At the GGA-PBEsol level, Mg₇ZnSn₄ [P4̄3m, cubic] shows a unit cell volume of 300.0 Å³ and a number of formula units Z of 1.
At the HSE06 level, VIr [Pm3̄m, cubic] shows a unit cell volume of 28.25 Å³ and a number of formula units Z of 1.
At the GGA-PBEsol level, Y5Ag [P4/mmm] shows a unit cell volume (Z = 1) of 170.4 Å³.
According to vdW-DF-cx, hcp Dy [P63/mmc] has a unit cell volume of 60.10 Å³, a number of atoms in the cell of 2 and a volume per atom of 30.05 Å³.